DFT results

- SrAu$_4$Ga$_4$ in P4$_2$/nmc: r2SCAN meta-GGA magnitude of C$_Q$(Ga) 8.93 MHz, Ga NQR frequency ν$_{NQR}$ (highest line) 4.57 MHz